- orthorhombic RaLa3Ni2O8 in Amm2: r2SCAN+U effective density of valence states at 300 K 9.8e+19 per cm³, distance to the next valence band of its spin 0.07 eV, distance to the valence top of the other spin 0.42 eV
- R-3m SrZrN2(10-14)/P4_2/mnm MnF2(110) stack: r2SCAN+rVV10 work of separation 1.34 J/m², shortest distance across 2.10 Å, interface dipole -2.93 eV
- tetragonal Ag2Cu2TiS4 in I-42m: hybrid DFT (HSE06) calculated band gap 2.55 eV
- monoclinic C6H18SSi2 in C2/c, P = 4 GPa: rVV10 electron effective mass 0.79 m_e
- orthorhombic Li3CaP2 in Immm: DFT (r2SCAN) electron mass (along b) 0.36 m_e, electron mass (along a) 0.92 m_e, electron mass (along c) 7.7 m_e
- β-K2SO4-type Ba2SiO4, pair of Ba_Si and Si_Ba antisite defects, charge: 0: DFT (r2SCAN) (remark: ends as another defect, in which an exchanged atom lies far from the site that it was given) energy to exchange two nearby atoms 7.59 eV
- rhombohedral VWO2 in R-3m: DFT (PBEsol) lowest optical phonon at the zone centre (negative if imaginary) 138.7 cm⁻¹
- tetragonal La5Zn2Te in I4/mcm: DFT (r2SCAN) magnetisation 0.010 T, spin polarisation at Fermi level -9 %
- orthorhombic La7Pd2Ag2 in Imm2: DFT (r2SCAN) formation energy -0.38 eV/atom
- triclinic Pb(PF6)F in P-1: hybrid DFT (HSE06) calculated least direct gap 7.21 eV, calculated band gap with spin-orbit coupling 6.62 eV, calculated least direct gap with spin-orbit coupling 6.71 eV
- monoclinic PtSe2Cl2 in C2/m: hybrid DFT (HSE06) calculated band gap 1.54 eV
- cubic KCaRhH6 in F-43m: r2SCAN shifted to the HSE06 gap onset of direct absorption at 10 per μm 5.01 eV, direct absorption at 589 nm 0.00 per μm, efficiency of an ideal solar cell 0.5 μm thick by direct absorption 0.0 %
- orthorhombic TaFeP in Pnma: DFT (r2SCAN) bulk modulus 285 GPa
- O-terminated diamond(111)–Ti3Pt interface: r2SCAN with HSE06 band edges (remark: this method failed its lab check) electron barrier 3.31 eV, hole barrier 1.99 eV
- klockmannite CuSe in P63/mmc: DFT (r2SCAN) unscreened plasma energy of free electrons 3.27 eV, least unscreened plasma energy over polarisations 1.43 eV, lowest plasmon 1.60 eV, width of clear window above plasmon 0.00 eV, sunlight absorbed by an opaque piece 60 %, daylight through a 10 nm film 45 %
- rhombohedral V2Se3 in R-3c: DFT (r2SCAN) (remark: not the ground state; doubtful) formation energy -0.75 eV/atom